| formula | symmetry | functional | elastic stiffness C11 [GPa] | elastic stiffness C12 [GPa] | elastic stiffness C13 [GPa] | elastic stiffness C33 [GPa] | elastic stiffness C44 [GPa] | elastic stiffness C66 [GPa] |
|---|---|---|---|---|---|---|---|---|
| La4Pt2O | I4/mmm | r²SCAN | 111 | 58.3 | 63.3 | 144 | 0.5 | 31.8 |